First-principles data

SCAN predicts that LuAgTe2 (P-3m1) (remark: doubtful: it includes the strain energy of another functional's geometry) has an E_f of -0.90 eV/atom.
r2SCAN+rVV10 predicts that monoclinic CsSnCl3 (P21/c) has an E_f of -1.72 eV/atom.